First-principles data

InAsS3 in Cmc21 was studied in HSE06+D3, where its HSE06 maximum zone-center phonon frequency without the non-analytical term correction equals 362 cm-1, its HSE06 Raman efficiency of the most intense line above 50 cm⁻¹ equals 5468.7 10⁻⁹ per cm and steradian, its HSE06 area fraction of the strongest peak in the Raman spectrum equals 20 % and its HSE06-calculated total Raman efficiency S_tot for shifts above 50 cm⁻¹ without LO lines equals 27267.7 10⁻⁹ per cm and steradian.

ScGeSe3 in Cmc21 was studied in HSE06+D3, where its HSE06 maximum zone-center phonon frequency without the non-analytical term correction equals 301 cm-1.